DFT results

compound, space group, method, result
InSbTe3, R3m, HSE06+D3, unit cell volume (hexagonal axes) 448.2 Å³; number of atoms in the cell 15; volume per atom 29.88 Å³
GaAgPt2, I4/mmm, hybrid DFT (HSE06), unit cell volume 122.7 Å³; number of atoms in the cell 8; volume per atom 15.34 Å³